DFT results

MgNiGe₂ [P4/nmm, No. 129]; DFT (r2SCAN); nickel 3d occupation number per atom 9.0; normalized first moment of the occupied Ni 3d projected density of states about E_F -2.26 eV; germanium 4s occupation number per atom 1.5; normalized first moment of the occupied Ge 4s projected density of states about E_F -8.77 eV; germanium 4p occupation number per atom 3.1; normalized first moment of the occupied Ge 4p projected density of states about E_F -3.86 eV
GaAs, As-site Sb, under the most favorable growth conditions for the defect; r2SCAN with HSE06 band edges; ΔH_f (E_F = E_VBM + E_g/2) 0.25 eV
Zr₆Cr₃NiIr₂ [Cmmm, No. 65]; TM; magnetic moment per atom 0.3 μB/atom
Sc₃WO₇ [C222₁, No. 20]; r2SCAN+U; electric field gradient V_zz at W -20.3 ×10²¹ V/m²; quadrupole asymmetry parameter for tungsten 0.24
HfTi3Si2C6 [P3m1], +2.4% uniaxial strain along [11-20]; TASK (remark: doubtful); m_e* 0.80 m_0
Ti2VTe4 [P-1]; DFT-PBEsol; atomic volume 23 Å³/atom
C4H2KN3O [P21/c]; r2SCAN+rVV10; first moment of the normalized potassium partial phonon density of states 125 cm^-1; first moment of the normalized carbon partial phonon density of states 856 cm^-1; first moment of the normalized oxygen partial phonon density of states 487 cm^-1; first moment of the normalized nitrogen partial phonon density of states 563 cm^-1; first moment of the normalized hydrogen partial phonon density of states 1709 cm^-1
Cd2InTaN4 [I-4]; hybrid DFT (HSE06); atomic volume 15 Å³/atom
LaPO [Cmcm]; DFT (r2SCAN); oxygen 2p occupation number per atom 4.7; normalized first moment of the occupied O 2p projected density of states about E_F -3.47 eV
SrPd(PO₄)₂ [C2/c, No. 15]; DFT (r2SCAN); Sr a-axis RMS displacement at 298 K 0.091 angstrom; rms vibrational amplitude of Sr in the b direction at 298 K 0.098 angstrom; 298 K rms displacement ⟨u_c²⟩^(1/2) of strontium atoms 0.100 angstrom; Pd a-axis RMS displacement at 298 K 0.067 angstrom; rms vibrational amplitude of Pd in the b direction at 298 K 0.056 angstrom; 298 K rms displacement ⟨u_c²⟩^(1/2) of palladium atoms 0.065 angstrom
Sn₂SiS₄ [P2₁/c, No. 14]; r2SCAN+rVV10; tin 5s occupation number per atom 1.9; occupied Sn 5s band center relative to the valence band maximum -4.97 eV; tin 5p occupation number per atom 1.6; silicon 3p occupation number per atom 2.2; sulfur 3p occupation number per atom 4.6; occupied S 3p band center relative to the valence band maximum -2.66 eV
SmMgGa [P-62m, No. 189]; hybrid DFT (HSE06); intrinsic electrical conductivity in the a direction divided by the relaxation time at 300 K 22 ×10¹⁸ per Ω m s; intrinsic electrical conductivity in the a direction divided by the relaxation time at 600 K 23 ×10¹⁸ per Ω m s; intrinsic electrical conductivity in the a direction divided by the relaxation time at 900 K 26 ×10¹⁸ per Ω m s; c-axis electrical conductivity per relaxation time σ/τ of the undoped material at 300 K 77 ×10¹⁸ per Ω m s; c-axis electrical conductivity per relaxation time σ/τ of the undoped material at 600 K 78 ×10¹⁸ per Ω m s; c-axis electrical conductivity per relaxation time σ/τ of the undoped material at 900 K 81 ×10¹⁸ per Ω m s